SnGe2 (C2/m); GFN1-xTB (tight binding); unit cell volume (12 atoms): 319.8 Å³
TiNbN2 (P-6m2); r²SCAN; unit cell volume (Z = 1): 41.17 Å³
YbYO4 (Cm); MACE-MPA-0 (machine-learned potential); unit cell volume (Z = 2): 161.2 Å³
wurtzite ZnO (P63mc); AM05; unit cell volume (4 atoms): 47.36 Å³
Ru2FeSn (Fm-3m); r²SCAN; unit cell volume (16 atoms): 236.5 Å³
Ba3Sc2Bi4 (C2/m); r²SCAN; unit cell volume (18 atoms): 714.8 Å³; volume per atom: 39.71 Å³
Cu2Co2N (P4/mmm); PBE; unit cell volume: 54.97 Å³; number of formula units Z: 1; volume per atom: 10.99 Å³
CaMg2F6 (C2/m); r²SCAN; unit cell volume: 234.9 Å³; number of formula units Z: 2; volume per atom: 13.05 Å³